## BiTeSe (space group C2/m)
r2SCAN+rVV10 results
highest phonon frequency ω_max: 199 1/cm

## Sr₃Al₄O₉ (space group P-1), free carriers (electrons)
r2SCAN + SOC results
Seebeck coefficient (1e+18 cm⁻³ doping, 900 K): -531 μV K⁻¹
Seebeck coefficient (1e+19 cm⁻³ doping, 900 K): -334 μV K⁻¹
Seebeck coefficient (1e+20 cm⁻³ doping, 900 K): -153 μV K⁻¹

## Ta₂Ni₃S₈ (space group Pbam)
r2SCAN + SOC results
remark: The undoped crystal's own electrons and holes change the coefficient by 10 μV/K or more up to 10¹⁹ per cm³ at 600 K and up to 10²⁰ at 900 K, and the second set's often at heavier doping and lower temperature too. Those values, of which some even have their sign reversed, hang on the gap, and on giving electrons and holes the same relaxation time. r2SCAN usually makes a gap too narrow
undoped a-axis Seebeck coefficient at 600 K: -223 μV K⁻¹
undoped a-axis Seebeck coefficient at 900 K: -248 μV K⁻¹
Seebeck coefficient along b at zero doping and T = 900 K: -187 μV K⁻¹
S_c (undoped, 600 K): -548 μV K⁻¹
S_c (undoped, 900 K): -374 μV K⁻¹

## MgLaYAl (space group F-43m)
HSE06 results
lowest zone-centre optic mode frequency (negative when imaginary): 141.4 1/cm

## AgCuAl₂Se₄ (space group I-42m), Se self-interstitial (Seᵢ), in the growth regime where the defect forms most readily
r2SCAN with HSE06 band edges results
formation energy (E_F = E_g/2): 1.80 eV

## K₃Sm₂ErS₆ (space group C2/m)
r2SCAN+rVV10 results
enthalpy of formation: -2.2 eV atom⁻¹

## Pd₆Ga₂O₉ (space group F222)
r2SCAN results
enthalpy of formation: -0.9 eV atom⁻¹

## HfRu(100) [Pm-3m] deposited on CaTa₄O₁₁(10-12) [P6₃22]
r2SCAN+rVV10 results
remark: this method failed a lab check: work of separation
W_sep: 2.87 J/m²

## LiSiB (space group F-43m)
r2SCAN results
m_e*: 0.28 m_e

## In2U3Se6 (space group C2/m)
r2SCAN+rVV10 results
electric field gradient (EFG) V_zz at indium nuclei: -1.50 ×10²¹ V/m²
quadrupole asymmetry parameter for indium: 0.12
magnitude of e²qQ/h at the In site: 28.0 MHz
In NQR frequency ν_NQR (highest line): 4.67 MHz

## Nb₄Zn₂C (space group Fd-3m)
r2SCAN results
electric field gradient (EFG) V_zz at zinc nuclei: 3.70 ×10²¹ V/m²
quadrupole asymmetry parameter for zinc: 0.00
magnitude of e²qQ/h at the Zn site: 10.9 MHz
Zn NQR frequency ν_NQR (highest line): 3.28 MHz
electric field gradient (EFG) V_zz at carbon nuclei: -0.37 ×10²¹ V/m²
quadrupole asymmetry parameter for carbon: 0.00

## AcIBrF (space group R3m)
r2SCAN+rVV10 shifted to the HSE06 gap results
static refractive index n(0): 1.93
clamped-ion dielectric permittivity ε(∞): 3.72
real part of the complex refractive index at 589 nm: 1.97
long-wavelength refractive-index anisotropy: 0.025
birefringence value (Δn) at λ = 589 nm: 0.028
reciprocal dispersive power: 29

## Nb₆GaSb (space group Pm-3)
r2SCAN results
interband ε_2 at 3 eV: 22
interband ε_2 at 5 eV: 11

## Se (space group Cc)
r2SCAN+rVV10 shifted to the HSE06 gap results
computed excess of the optical onset over the energy gap: 0.24 eV
energy at which direct absorption first reaches 10 per micrometre: 2.48 eV
direct absorption coefficient at 589 nm: 0.00 per μm
ideal PCE at 0.5 μm absorber thickness (direct transitions only): 12.8 %

## HfTiBi4 (space group I422)
r2SCAN+rVV10 results
G-modulus: 37.1 GPa
elastic modulus: 97.0 GPa
negative ratio of transverse to axial strain: 0.31
calculated density: 11.8 g cm⁻³
bulk modulus: 83.1 GPa
A^U: 0.57

## Nb6PtAl (space group Pm-3)
r2SCAN results
interband ε_2 at 0.5 eV: 113
interband ε_2 at 0.75 eV: 49
interband ε_2 at 1 eV: 68
interband ε_2 at 1.25 eV: 61
interband ε_2 at 1.5 eV: 46
interband ε_2 at 2 eV: 31

## BaLaPuO₆ (space group P-31c)
r2SCAN shifted to the HSE06 gap results
ordinary-ray index of refraction at a wavelength of 589 nm: 2.21
real part of the refractive index for E ∥ c at 589 nm: 2.02

## In₂B₂PSb₃ (space group P3m1)
PET-MAD-S 1.6 (machine-learned potential) results
lowest zone-centre optic mode frequency (negative when imaginary): 31.99 1/cm

## Sr₃CoRhO₆ (space group C2/c)
r2SCAN+U results
elastic stiffness C46: -9.7 GPa

## Cs₃Ge₂Br₃Cl₄ (space group Imm2)
r2SCAN+rVV10 results
mean atoms-in-molecules (AIM) charge on Cs: 0.87 e
mean atoms-in-molecules (AIM) charge on Ge: 1.08 e
mean atoms-in-molecules (AIM) charge on Br: -0.64 e
mean atoms-in-molecules (AIM) charge on Cl: -0.72 e

## CuAl3As2Se2 (space group P-4m2)
r2SCAN + SOC results
remark: The undoped crystal's own electrons and holes change the coefficient by 10 μV/K or more up to 10¹⁸ per cm³ at 900 K, and the second set's often at heavier doping and lower temperature too. Those values hang on the gap, and on giving electrons and holes the same relaxation time. r2SCAN usually makes a gap too narrow. HSE06 gives these bands a gap of 1.97 eV
number density of carriers of each sign without doping at 900 K: 4.3e+16 per cm³

## Bi₃InSe₃Te₃ (space group R3m)
vdW-DF-cx results
computed minimum direct energy gap: 0.690 eV

## Nb₄GeB₂As (space group P-6m2)
r2SCAN results
magnitude of e²qQ/h at the B site: 0.070 MHz
B NQR frequency ν_NQR (highest line): 0.035 MHz
electric field gradient (EFG) V_zz at arsenic nuclei: -5.26 ×10²¹ V/m²
quadrupole asymmetry parameter for arsenic: 0.00
magnitude of e²qQ/h at the As site: 39.5 MHz
As NQR frequency ν_NQR (highest line): 19.8 MHz

## TiTa₂Nb₂ (space group C2/m), wavelength: 633, thickness: 10
PBEsol, from the optical spectrum results
Drude plasma frequency: 6.00 eV

## MgV₂O₅(0 0 1) (space group Cmcm), O-terminated, with V beneath, from the bulk band edges
HSE06 results
surface ionization potential (IP): 6.4 eV

## C₁₃H₁₅ClN₂O (space group P2₁)
r2SCAN+rVV10 results
formation energy relative to the convex hull: 192 meV atom⁻¹
cohesive energy: 4.80 eV atom⁻¹
calculated density: 1.46 g cm⁻³

## La2PdCu3Al4 (space group P-4m2)
r2SCAN results
bulk modulus K: 90 GPa

## Sc₂Au₈Ga (space group Immm)
r2SCAN results
CIELAB lightness L*: 83
redness (a*): 0.00
b* coordinate in CIELAB colour space: 8
CIELAB chroma C*: 8

## NiIr2Pd (space group R-3m)
r2SCAN results
quadrupole asymmetry parameter for nickel: 0.00
electric field gradient (EFG) V_zz at palladium nuclei: 2.13 ×10²¹ V/m²
quadrupole asymmetry parameter for palladium: 0.00

## monoclinic hafnia (space group P2₁/c), In–H complex (In_Hf–Hᵢ)
HSE06 results
remark: the host may rearrange around In_Hf(+1)
E_b (positive if bound) for Fermi level at the host's own trapped hole's level: 0.05 eV

## CuGaZrSe₃ (space group Cmcm)
r2SCAN results
magnitude of e²qQ/h at the Ga site: 4.37 MHz
Ga NQR frequency ν_NQR (highest line): 2.27 MHz
electric field gradient (EFG) V_zz at zirconium nuclei: 2.69 ×10²¹ V/m²
quadrupole asymmetry parameter for zirconium: 0.82
magnitude of e²qQ/h at the Zr site: 11.5 MHz
Zr NQR frequency ν_NQR (highest line): 3.12 MHz

## Rb₃U₂TiS₆ (space group C2/m)
r2SCAN+rVV10 results
computed E_g (insulating spin channel): 3.02 eV